AlHgSr (space group Imm2, no. 44)
functional: r²SCAN
cell volume: 314.8 Å³
number of formula units Z: 4

SiTe$_2$ (space group P2$_1$/c, no. 14)
functional: rVV10
cell volume: 405.8 Å³
number of formula units Z: 4